Calculated properties

Crystal	Symmetry	Functional	Remark	Result
HfNb$_{2}$N	P4/nmm, no. 129	PBEsol+DMFT	-	γ 7.212 mJ/(mol K²)
amorphous In38Ga33Zn29 oxide	-	r2SCAN+rVV10	a learned potential made the glass	lattice vibrational entropy at room temperature 2.62 k_B per atom; zero-point energy (ZPE) 62.9 meV/atom